crystal	space group	theory	remark	result
Fe3C2	I4/mmm	SevenNet-l3i5 (machine-learned potential)	doubtful: it relaxed to a cell whose proportions differ from the given one's by over 8%	cell volume V (10 atoms) 93.39 Å³; volume per atom 9.339 Å³
Zr4TaC5	I4/m	BEEF-vdW	-	volume of the unit cell (20 atoms) 252.8 Å³
Sr2YScPt4Zn2	C222, no. 21	r²SCAN+rVV10	-	unit cell volume (20 atoms) 434.2 Å³; volume per atom 21.71 Å³
CoCu2In4	R-3m, no. 166	HSE	doubtful	cell volume V (hexagonal axes) 402.6 Å³; number of atoms in the cell 21
AlCl3	R-3c	MACE-MPA-0 (machine-learned potential)	-	unit cell volume (hexagonal axes) 515.0 Å³; number of formula units Z 6
rock-salt SiC	Fm-3m	SevenNet-l3i5 (machine-learned potential)	-	cell volume 66.50 Å³; number of atoms in the cell 8
Ba2S	P4/nmm, no. 129	r²SCAN+rVV10	-	volume of the conventional unit cell (6 atoms) 260.1 Å³
Ga2NSb	P3m1, no. 156	GGA-PBE	-	unit-cell volume (Z = 2) 159.8 Å³
PbCd(SeO3)2	R-3, no. 148	r²SCAN	-	unit cell volume (hexagonal axes) 463.2 Å³; number of formula units Z 3
HfGa2Al	P4/mmm, no. 123	r²SCAN	-	unit cell volume (Z = 1) 66.76 Å³
InAl2As3	P3m1, no. 156	SevenNet-l3i5 (machine-learned potential)	-	volume of the conventional unit cell (Z = 1) 153.7 Å³
Re2BeAlSi2	Amm2	r²SCAN	-	unit-cell volume 152.0 Å³; number of atoms in the cell 12